Experiment gives Th2N2Se (P-3m1) a density of 9.43 g/cm³ (Ce2O2S type, X-ray density, X-ray diffraction). With r2SCAN, we obtain for Th2N2Se [No. 164] a convex hull distance ΔE_hull of 0.0 meV/atom, a cohesion energy of 7.00 eV atom⁻¹, a volumetric mass density of 9.32 g/cc and a spin-orbit-corrected formation energy per atom of -2.202 eV atom⁻¹.

With r2SCAN+U, we obtain for CuMg3O4 [Cmmm] a convex hull distance ΔE_hull of 44 meV/atom and a volumetric mass density of 4.45 g/cc.